Formula, Symmetry, Functional, Bulk modulus B [GPa]
La4Rh3, I-43d, DFT (r2SCAN), 61